Ge1 Pt6 Si2 in Fmmm, orthorhombic by PET-OMAD-S (machine-learned potential) -> cell volume V (36 atoms) 562.9 Å³